compound	symmetry	method	result
VNbSe<sub>4</sub>	P-6m2, No. 187	r2SCAN+rVV10	V<sub>zz</sub>(Nb) -7.69 ×10²¹ V/m²; niobium electric field gradient (EFG) asymmetry parameter 0.00; abs(C<sub>Q</sub>) for Nb 59.5 MHz; highest zero-field quadrupole resonance frequency of the Nb nuclei 9.91 MHz; V<sub>zz</sub>(V) -5.95 ×10²¹ V/m²; vanadium electric field gradient (EFG) asymmetry parameter 0.00
ScZrZn6	Amm2	r2SCAN meta-GGA	V<sub>zz</sub>(Sc) 1.11 ×10²¹ V/m²; scandium electric field gradient (EFG) asymmetry parameter 0.15; abs(C<sub>Q</sub>) for Sc 5.90 MHz; highest zero-field quadrupole resonance frequency of the Sc nuclei 1.26 MHz; V<sub>zz</sub>(Zr) 5.29 ×10²¹ V/m²; zirconium electric field gradient (EFG) asymmetry parameter 0.07
SrAl2Sb2	R-3m	r2SCAN+rVV10	V<sub>zz</sub>(Sr) 0.51 ×10²¹ V/m²; strontium electric field gradient (EFG) asymmetry parameter 0.00; abs(C<sub>Q</sub>) for Sr 3.73 MHz; highest zero-field quadrupole resonance frequency of the Sr nuclei 0.621 MHz; V<sub>zz</sub>(Al) -2.72 ×10²¹ V/m²; aluminum electric field gradient (EFG) asymmetry parameter 0.00
YPS	Pnma, No. 62	r2SCAN meta-GGA	V<sub>zz</sub>(P) -11.1 ×10²¹ V/m²; phosphorus electric field gradient (EFG) asymmetry parameter 0.60
Sc2Mn4Co3C3	C2/c	r2SCAN meta-GGA	V<sub>zz</sub>(Sc) 1.82 ×10²¹ V/m²; scandium electric field gradient (EFG) asymmetry parameter 0.83; abs(C<sub>Q</sub>) for Sc 9.68 MHz; highest zero-field quadrupole resonance frequency of the Sc nuclei 1.92 MHz
PbLiClF<sub>2</sub>	Cmcm, No. 63	r2SCAN meta-GGA	V<sub>zz</sub>(Cl) -1.16 ×10²¹ V/m²; chlorine electric field gradient (EFG) asymmetry parameter 0.35; abs(C<sub>Q</sub>) for Cl 2.30 MHz; highest zero-field quadrupole resonance frequency of the Cl nuclei 1.17 MHz; V<sub>zz</sub>(F) -3.12 ×10²¹ V/m²; fluorine electric field gradient (EFG) asymmetry parameter 0.71
CaCl2	Pbca	r2SCAN meta-GGA	V<sub>zz</sub>(Ca) 0.74 ×10²¹ V/m²; calcium electric field gradient (EFG) asymmetry parameter 0.24; abs(C<sub>Q</sub>) for Ca 0.732 MHz; highest zero-field quadrupole resonance frequency of the Ca nuclei 0.156 MHz
GaSc<sub>4</sub>GeN<sub>2</sub>	P-6m2, No. 187	r2SCAN meta-GGA	V<sub>zz</sub>(Ga) -18.5 ×10²¹ V/m²; gallium electric field gradient (EFG) asymmetry parameter 0.00; abs(C<sub>Q</sub>) for Ga 76.6 MHz; highest zero-field quadrupole resonance frequency of the Ga nuclei 38.3 MHz; V<sub>zz</sub>(Ge) -23.7 ×10²¹ V/m²; germanium electric field gradient (EFG) asymmetry parameter 0.00
CaTlNaBr<sub>4</sub>	Imma, No. 74	r2SCAN+rVV10	V<sub>zz</sub>(Ca) 1.39 ×10²¹ V/m²; calcium electric field gradient (EFG) asymmetry parameter 0.52; abs(C<sub>Q</sub>) for Ca 1.37 MHz; highest zero-field quadrupole resonance frequency of the Ca nuclei 0.286 MHz
Zn<sub>9</sub>AgMn<sub>2</sub>	P4/mmm, No. 123	r2SCAN meta-GGA	V<sub>zz</sub>(Mn) 0.75 ×10²¹ V/m²; manganese electric field gradient (EFG) asymmetry parameter 0.00; abs(C<sub>Q</sub>) for Mn 5.99 MHz; highest zero-field quadrupole resonance frequency of the Mn nuclei 1.80 MHz; V<sub>zz</sub>(Ag) -1.52 ×10²¹ V/m²; silver electric field gradient (EFG) asymmetry parameter 0.00
Rh<sub>2</sub>Sr<sub>3</sub>Sb<sub>4</sub>	C2/m, No. 12	r2SCAN+rVV10	V<sub>zz</sub>(Rh) 2.35 ×10²¹ V/m²; rhodium electric field gradient (EFG) asymmetry parameter 0.17
Cd<sub>4</sub>Te<sub>3</sub>Se	P-43m, No. 215	r2SCAN+rVV10	V<sub>zz</sub>(Cd) -0.45 ×10²¹ V/m²; cadmium electric field gradient (EFG) asymmetry parameter 0.00; V<sub>zz</sub>(Te) -6.27 ×10²¹ V/m²; tellurium electric field gradient (EFG) asymmetry parameter 0.00; V<sub>zz</sub>(Se) 0.00 ×10²¹ V/m²
Ga6AlSn	P4/mmm	r2SCAN meta-GGA	V<sub>zz</sub>(Al) 0.36 ×10²¹ V/m²; aluminum electric field gradient (EFG) asymmetry parameter 0.00; abs(C<sub>Q</sub>) for Al 1.27 MHz; highest zero-field quadrupole resonance frequency of the Al nuclei 0.381 MHz; V<sub>zz</sub>(Sn) 13.7 ×10²¹ V/m²; tin electric field gradient (EFG) asymmetry parameter 0.00
YLiOTe	P4/nmm, No. 129	r2SCAN meta-GGA	V<sub>zz</sub>(Li) -0.054 ×10²¹ V/m²; lithium electric field gradient (EFG) asymmetry parameter 0.00; abs(C<sub>Q</sub>) for Li 0.052 MHz; highest zero-field quadrupole resonance frequency of the Li nuclei 0.026 MHz; V<sub>zz</sub>(Y) 9.51 ×10²¹ V/m²; yttrium electric field gradient (EFG) asymmetry parameter 0.00
Al<sub>3</sub>MgGe<sub>3</sub>	R-3, No. 148	r2SCAN meta-GGA	V<sub>zz</sub>(Mg) 0.20 ×10²¹ V/m²; magnesium electric field gradient (EFG) asymmetry parameter 0.00; abs(C<sub>Q</sub>) for Mg 0.970 MHz; highest zero-field quadrupole resonance frequency of the Mg nuclei 0.291 MHz; V<sub>zz</sub>(Al) -0.50 ×10²¹ V/m²; aluminum electric field gradient (EFG) asymmetry parameter 0.62
alpha-Ta<sub>2</sub>C	-	r2SCAN meta-GGA	V<sub>zz</sub>(Ta) -8.43 ×10²¹ V/m²; tantalum electric field gradient (EFG) asymmetry parameter 0.00; abs(C<sub>Q</sub>) for Ta 646 MHz; highest zero-field quadrupole resonance frequency of the Ta nuclei 138 MHz; V<sub>zz</sub>(C) 0.01 ×10²¹ V/m²